With DFT (r2SCAN), we obtain for Pd6Cu5P (Immm) a mean ε2 over 800–2500 nm (interband only, no Drude term) of 40.